DFT results

## Na2ZnGe2S6 (space group Cc)
GGA-PBE results
remark: it relaxed far from the starting structure
unit cell volume: 1080 Å³
number of formula units Z: 4